Computed values

LDA gives GeSi6C (Amm2) a V/N of 17.3 A^3/atom.

SCAN+rVV10 gives VIr3 (Pm-3m) an electronic DOS in a window of about ±0.2 eV centered on the Fermi energy of 0.460 states/eV per atom and an average v_F of 5.421 10⁵ m/s.